DFT results

Task: estimate the r²SCAN result for CaIn2Ni in Cmcm, No. 63.
Answer: Drude plasma frequency in the a direction 4.7 eV, b-axis plasma energy 3.7 eV and plasma frequency ωp along c 5.5 eV

Task: estimate the r²SCAN result for a neutral Pt vacancy (site 4 of 4) in Ta2Pt9Ag in P4/mmm (24-atom cell, from the pure elements).
Answer: formation energy 1.64 eV